First-principles data

FeZnSb2 [P-3m1]
functional: PBEsol
conventional cell volume: 75.71 Å³
number of atoms in the cell: 4
volume per atom: 18.93 Å³

In2Al [Fddd]
functional: PET-MAD-S 1.6 (machine-learned potential)
conventional cell volume (Z = 16): 1109 Å³